Calculated properties

TaNb₂W₃ [No. 123]
functional: DFT (r2SCAN)
ΔH_f: -0.06 eV per atom

NH₄BePO₄ [No. 33]
functional: DFT (r2SCAN)
44 component of the elastic stiffness tensor in Voigt notation: 56.0 GPa
55 component of the elastic stiffness tensor in Voigt notation: 28.8 GPa
66 component of the elastic stiffness tensor in Voigt notation: 56.8 GPa

TaV₂AuN [No. 123]
functional: DFT (r2SCAN)
Ta 5d PDOS at E_F (states/eV/Ta atom): 0.65
V 3d PDOS at E_F (states/eV/V atom): 0.79
Au 5d PDOS at E_F (states/eV/Au atom): 0.14
N 2p PDOS at E_F (states/eV/N atom): 0.089

SnCu2SeS2 [C2/m]
functional: PBEsol+DMFT
calculated band-gap energy: 0.00 eV

Sr₃CoNb₂O₉ [No. 12]
functional: r²SCAN+U
magnitude of the Nb quadrupole coupling constant: 8.31 MHz
highest-frequency Nb NQR line: 1.37 MHz

Sc2O2S [C2/c]
functional: DFT-PBEsol
ρ: 3.754 g/cm^3
average nearest-neighbour interatomic distance: 2.182 Å
cell parameter a: 8.688 Å
lattice parameter b: 6.828 Å
cell parameter along the c axis: 6.155 Å
conventional unit cell angle β: 131.8 deg

Fe₂B₇ [No. 55], (100)-oriented surface, terminated by FeB₃ over 2 B
functional: DFT (r2SCAN)
E_surf: 3.45 J/m²

YCo₂Ga₂ [No. 139]
functional: DFT (r2SCAN)
ρ: 7.05 g/cm^3

Li₄WO₅ [No. 79]
functional: HSE06+BSE
E_B of the lowest-lying direct exciton: 1.518 eV
lowest bright exciton energy: 3.805 eV
n_BSE(589 nm): 2.086

MgMnSb₂S₄Br₂ [No. 12]
functional: r²SCAN+rVV10
average spin moment per Mn atom including induced moments: 5 μB

Au2GeO3 [Cmc21]
functional: DFT (r2SCAN)
net magnetic moment μ: 0.00 μ_B/atom

P-6m2 NbN(10-10) on I4/mmm XeF2(101)
functional: r²SCAN+rVV10
remark: this method failed a lab check: work of separation
work of separation: 0.409 J/m²

Ga₂TeSe₄ [No. 87]
functional: CAM-B3LYP
V/N: 28.8 Å^3/atom

Ta2Pt9Al [P4/mmm], neutral C interstitial, 24-atom cell, from the pure elements
functional: hybrid DFT (HSE06)
remark: doubtful: it includes the strain energy of another functional's geometry
formation energy E_f: 2.47 eV

Fe₅W₃B₈ [No. 5]
functional: DFT (r2SCAN)
ρ: 10.41 g/cm^3
average nearest-neighbour interatomic distance: 2.026 Å
cell parameter a: 4.281 Å
lattice parameter b: 15.96 Å
cell parameter along the c axis: 4.283 Å
conventional unit cell angle β: 90.57 deg

two-layer AgGaP₂Se₆ slab
functional: r²SCAN+rVV10
remark: this method failed a lab check: work of separation
work of separation: 0.262 J/m²

InGaP₂ (112) [zincblende (110)]/calcium orthostannate (010) heterojunction
functional: r²SCAN+rVV10 with HSE06 band edges
valence band offset ΔE_v (positive if lower in Ca₂SnO₄): 2.21 eV
conduction band offset ΔE_c (positive if lower in Ca₂SnO₄): -0.48 eV

C₁₆H₄Cl₄N₄ [No. 2], under biaxial strain of -0.5% in the (001) plane
functional: rVV10
calculated minimum direct band gap: 1.562 eV

LaPdZn2Al [Imm2]
functional: DFT (r2SCAN)
shear modulus G: 19.7 GPa
Young's modulus of elasticity: 54.9 GPa
Poisson's coefficient ν: 0.39
ρ: 6.79 g/cm^3
K: 84.9 GPa
Ranganathan–Ostoja-Starzewski anisotropy index: 2.8

ordered Ga₀.₅Al₀.₅Sb [No. 25]
functional: PET-OMAD-S (machine-learned potential)
elastic Debye temperature θ_D: 256.4 K

Zr₃ZnN [No. 63], (110)-oriented surface, film thickness 9.5 Å
functional: r²SCAN+rVV10
work function: 3.34 eV

HfRu (100) covered by zirconium nitride (100)
functional: r²SCAN+rVV10
work of separation: 5.33 J/m²
shortest interfacial contact distance: 2.12 Å
contact potential difference: -1.92 eV

PtCr₂O₈ [No. 12], T = 300 K
functional: r²SCAN+rVV10
frequency at which the normalised accumulated lattice thermal conductivity reaches 50%: 54 1/cm
frequency at which the normalised accumulated lattice thermal conductivity reaches 90%: 204 1/cm

Al₄Si₃GeP₄ [No. 8]
functional: DFT (r2SCAN)
hole conductivity effective mass (directional harmonic mean): 0.286 m_e
frequency of the highest optical mode at Γ in the computed cell: 488.9 1/cm
energy relative to the composition-weighted average of AlSiP and AlGeP in their R3m forms: 8.560 meV per atom